Simulation summary

NdPaC2 (R-3m), (10-14) slab by r2SCAN meta-GGA → work function 2.9 eV
In0.125Al0.5625Ga0.3125N/InGaN (12.5% In) heterojunction on a (10−10) GaN substrate by HSE06 with spin–orbit coupling → electron barrier from the first layer into the second -0.481 eV, theoretical first layer's gap 3.71 eV, theoretical second layer's gap 2.77 eV